Calculated properties

- C4H10ClNO3 (P21): r2SCAN+rVV10 shifted to the HSE06 gap refractive index at 589 nm (along a) 1.51, refractive index at 589 nm (perpendicular to the ab plane) 1.54, refractive index at 589 nm (along b) 1.57